CaFeTi(PO4)3 (space group R3c)
functional: r2SCAN+U
√⟨u_c²⟩ of P at 298 K: 0.072 Å
√⟨u_⊥c²⟩ of P at 298 K: 0.063 Å
√⟨u_c²⟩ of O at 298 K: 0.103 Å
√⟨u_⊥c²⟩ of O at 298 K: 0.107 Å

cubic CoAl(110) contact on cubic ZnS(110)
functional: r2SCAN+rVV10 with HSE06 band edges
remark: this method failed a lab check: a barrier's change between two metals on one substrate
Φ<sub>Bn</sub>: 0.410 eV
Φ<sub>Bp</sub>: 2.99 eV

As1 Ba3 Br2 (space group Immm)
functional: r2SCAN+rVV10
resistivity–mean free path product along the worst axis: 37.7 ×10⁻¹⁶ Ω m²

BaMgO2 (space group P4/nmm), interstitial Ba
functional: r2SCAN with HSE06 band edges
remark: further charges may be stable
N<sub>unpaired</sub> (q = +2): 0.00
N<sub>unpaired</sub> (q = +1): 1